r²SCAN run on SmNiGa4 (Cmcm) finished: orbital-resolved DOS at E_F for Sm 5d (eV⁻¹ per Sm atom) = 0.43, orbital-resolved DOS at E_F for Ni 3d (eV⁻¹ per Ni atom) = 0.32, orbital-resolved DOS at E_F for Ga 4s (eV⁻¹ per Ga atom) = 0.049, orbital-resolved DOS at E_F for Ga 4p (eV⁻¹ per Ga atom) = 0.21